r2SCAN predicts that Sc4Mg5Hf in P4/mmm has a mean Bader effective charge Q_B of Sc of 0.94 e, a mean Bader effective charge Q_B of Mg of -0.22 e and a mean Bader effective charge Q_B of Hf of -2.68 e. r2SCAN+rVV10 predicts that Fe5Ni in Cmmm has a ρ of 8.13 g cm⁻³, an energy above the convex hull of competing phases of 8 meV atom⁻¹, a cohesive energy of the solid of 4.97 eV atom⁻¹ and a density of states at the Fermi level of 0.52 per eV per atom. PBEsol gives Ga12 Nb1 in Im-3, No. 204 (remark: without LO-TO splitting) a highest-frequency Γ mode without LO–TO splitting of 202 1/cm. MACE-MPA-0 (machine-learned potential) predicts that Cu2 W1 in P6/mmm, No. 191 has a lowest Γ-point phonon frequency excluding acoustic modes (imaginary reported as negative) of 114.4 1/cm. r2SCAN gives La3Ni2 in R-3c an electric field gradient V_zz at La of -9.26 ×10²¹ V/m², a La quadrupolar asymmetry parameter η_Q of 0.80, a magnitude of C_Q(La) of 46.1 MHz, a highest-frequency La NQR line of 9.21 MHz, an electric field gradient V_zz at Ni of -4.54 ×10²¹ V/m² and a Ni quadrupolar asymmetry parameter η_Q of 0.00. r2SCAN+U predicts that La2CuCrO6 in P-1 has a ρ of 6.81 g cm⁻³ and an energy above the convex hull of competing phases of 41 meV atom⁻¹. r2SCAN+rVV10 predicts that TlPaI6 in C2/m has an average volume per atom of 45.9 Å3/atom. r2SCAN+rVV10 predicts that Bi1 N1 Sb1 Sr4 in Cmcm, No. 63 has a shortest Sr–N distance of 2.54 Å, a shortest Sr–Bi distance of 3.39 Å and a shortest Sr–Sb distance of 3.39 Å.